Simulation summary

| Formula | Symmetry | Theory | Result |
|---|---|---|---|
| Tl2AlCr2S6 | C2/m, no. 12 | r²SCAN | magnitude of the spin contribution to the chromium magnetic moment in the presence of SOC 2.69 μB; net μ_spin (SOC) 5.22 μB per formula unit |
| NbVAu | P-1, no. 2 | r²SCAN | magnitude of the spin contribution to the vanadium magnetic moment in the presence of SOC 1.20 μB |
| Co2Rh2Ir3 | C2/m | r²SCAN | magnitude of the spin contribution to the cobalt magnetic moment in the presence of SOC 1.91 μB |
| MnTa2Se6 | C2/m, no. 12 | r2SCAN+rVV10 | magnitude of the spin contribution to the manganese magnetic moment in the presence of SOC 3.41 μB; magnitude of the spin contribution to the tantalum magnetic moment in the presence of SOC 0.19 μB; net μ_spin (SOC) 3.80 μB per formula unit |
| Sr6UO8 | Fm-3m, no. 225 | r2SCAN+U | magnitude of the spin contribution to the uranium magnetic moment in the presence of SOC 1.53 μB; net μ_spin (SOC) 1.90 μB per formula unit |
| PbCuPuS3 | P21/m, no. 11 | r²SCAN | magnitude of the spin contribution to the plutonium magnetic moment in the presence of SOC 4.54 μB; net μ_spin (SOC) 4.84 μB per formula unit |
| Ba2Mn2PuN6 | R-3m, no. 166 | r²SCAN | magnitude of the spin contribution to the manganese magnetic moment in the presence of SOC 1.17 μB; magnitude of the spin contribution to the plutonium magnetic moment in the presence of SOC 3.31 μB; magnitude of the spin contribution to the nitrogen magnetic moment in the presence of SOC 0.16 μB |
| RaEuZr2O6 | P4/mmm, no. 123 | r²SCAN | magnitude of the spin contribution to the europium magnetic moment in the presence of SOC 6.83 μB; net μ_spin (SOC) 6.97 μB per formula unit |